Simulation summary

## cubic IrSb2 (space group Fm-3m, #225)
OFR2 results
cell volume V: 265.1 Å³
number of atoms in the cell: 12

## chalcopyrite AlCuTe2
RPBE results
cell volume V (16 atoms): 465.1 Å³
volume per atom: 29.07 Å³

## tetragonal Cu2YBaO5 (space group P4/mmm, #123)
DFT-r2SCAN results
cell volume V: 111.3 Å³
number of atoms in the cell: 9

## MoRu3 (space group Pm-3m)
r2SCAN+rVV10 results
cell volume V: 55.63 Å³
number of atoms in the cell: 4
volume per atom: 13.91 Å³

## SrCaSc2As2O2 (space group Pm)
DFT-PBEsol results
remark: doubtful: it relaxed to a cell whose proportions differ from the given one's by over 8%
cell volume V (8 atoms): 170.2 Å³
volume per atom: 21.27 Å³

## La2PtCu4Ga3 (space group P-4m2)
DFT-r2SCAN results
cell volume V (Z = 1): 183.0 Å³
volume per atom: 18.30 Å³

## tetragonal SnMgPb3S5 (space group I4mm, #107)
DFT-PBEsol results
cell volume V (20 atoms): 481.5 Å³

## rhombohedral GaB3SbN3 (space group R3m, #160)
PET-OMat-S (machine-learned potential) results
cell volume V (hexagonal axes, Z = 3): 370.9 Å³

## rhombohedral ordered Sn0.25Si0.75 (space group R3m, #160)
GFN1-xTB (tight binding) results
cell volume V (hexagonal axes, 12 atoms): 289.4 Å³

## orthorhombic TiPbO2S (space group Pmm2, #25)
SevenNet-l3i5 (machine-learned potential) results
cell volume V: 83.67 Å³
number of atoms in the cell: 5

## trigonal Pt2Nb2Se5Te3 (space group P3m1, #156)
rVV10 results
cell volume V: 296.3 Å³
number of formula units Z: 1

## ThRh3 (space group Pm-3m)
rev-vdW-DF2 results
cell volume V (4 atoms): 69.24 Å³

## rhombohedral Ti4Mg4B6O5 (space group R-3m, #166)
DFT-PBE results
cell volume V (hexagonal axes): 522.1 Å³
number of formula units Z: 3

## HfTaPdSi2 (space group Cm)
DFT-r2SCAN results
cell volume V (10 atoms): 156.8 Å³
volume per atom: 15.68 Å³

## Cs2Li4PSb (space group Pmm2)
optPBE-vdW results
cell volume V: 229.5 Å³
number of atoms in the cell: 8

## trigonal Sn6AuCuZr10 (space group P-31m, #162)
DFT-PBE results
cell volume V (18 atoms): 389.8 Å³

## tetragonal MnCr3Ta4 (space group P4/mmm, #123)
DFT-r2SCAN results
cell volume V: 117.2 Å³
number of atoms in the cell: 8

## InZr2C MAX phase (space group P6_3/mmc, #194)
DFT-PBEsol results
cell volume V (8 atoms): 143.3 Å³

## rhombohedral Au2W3Ti3 (space group R32, #155)
DFT-PBEsol results
cell volume V (hexagonal axes, Z = 3): 379.6 Å³

## tetragonal AlLiO2 (space group I-42d, #122)
vdW-DF results
cell volume V: 171.7 Å³
number of atoms in the cell: 16

## monoclinic YCl3 (space group C2/m, #12)
DFT-HSE06 results
cell volume V (Z = 4): 568.0 Å³

## orthorhombic Ag5Mg5SrBa (space group Pmmm, #47)
PET-OMat-S (machine-learned potential) results
cell volume V (Z = 1): 296.0 Å³
volume per atom: 24.66 Å³

## Sc7Si2Te2 (space group Imm2)
r2SCAN+rVV10 results
cell volume V: 483.3 Å³
number of atoms in the cell: 22
volume per atom: 21.97 Å³

## trigonal AuNi2Co3Te2 (space group P3m1, #156)
DFT-r2SCAN results
cell volume V (8 atoms): 142.6 Å³
volume per atom: 17.83 Å³

## monoclinic Cs2GeSe4 (space group C2/m, #12)
r2SCAN+rVV10 results
cell volume V: 997.6 Å³
number of atoms in the cell: 28

## tetragonal In2Tc4Nb3 (space group I4/mmm, #139)
DFT-PBEsol results
cell volume V (Z = 2): 301.5 Å³

## trigonal Mn5Nb5Si6 (space group P31m, #157)
DFT-PBE results
cell volume V: 229.7 Å³
number of formula units Z: 1
volume per atom: 14.35 Å³

## Hf2Ni2GaBi (space group I-42d)
SevenNet-l3i5 (machine-learned potential) results
cell volume V: 454.6 Å³
number of atoms in the cell: 24

## Cd2V2O7 (space group C2/m)
DFT-PBEsol results
cell volume V: 308.3 Å³
number of atoms in the cell: 22
volume per atom: 14.01 Å³

## ε-SnCu3 (space group Pmmn, #59)
PET-OMat-S (machine-learned potential) results
cell volume V (Z = 2): 115.8 Å³
volume per atom: 14.47 Å³

## double perovskite NbAlSr2O6
DFT-r2SCAN results
cell volume V (40 atoms): 472.6 Å³

## ZrCuSiAs-type LaZnAsO (space group P4/nmm)
DFT-r2SCAN results
cell volume V (8 atoms): 152.3 Å³